Simulation summary

We ran vdW-DF-cx on hexagonal La2AuCdSi2 (P-6m2) (on the lattice of La2AuZnSi2) and found that its density of states within about 0.2 eV of the Fermi level is 0.832 states/eV per atom.
We ran GAM on the (010) surface of ZrCoGa2 (Cmcm) (9.4 Å film) and found that its density of states within about 0.2 eV of the Fermi level is 0.777 states/eV per atom.
We ran r2SCAN+SOC on rhombohedral Hf2WTiC4 (R3m) and found that its density of states within about 0.2 eV of the Fermi level is 0.222 states/eV per atom.
When hexagonal Zr2N2Te (P6_3/mmc) is calculated with SCAN+rVV10, the density of states within about 0.2 eV of the Fermi level is 0.095 states/eV per atom.
When rhombohedral MoRu (R-3m) is calculated with PBEsol, the density of states within about 0.2 eV of the Fermi level is 1.015 states/eV per atom and the mean Fermi velocity is 5.563 10⁵ m/s.
We ran r2SCAN+SOC on orthorhombic BaCaSnBi (Pmmm) and found that its density of states within about 0.2 eV of the Fermi level is 0.505 states/eV per atom and its mean Fermi velocity is 7.160 10⁵ m/s.
When tetragonal MoIrCo6 (P4/mmm) is calculated with r2SCAN, the density of states within about 0.2 eV of the Fermi level is 1.033 states/eV per atom, the spin polarisation near the Fermi level is -31.83 % and the largest spin moment on one atom is 1.900 μB.
When NiAgPt5 (R3m) is calculated with r2SCAN+rVV10, the density of states within about 0.2 eV of the Fermi level is 1.067 states/eV per atom, the spin polarisation near the Fermi level is -5.85 % and the largest spin moment on one atom is 0.992 μB.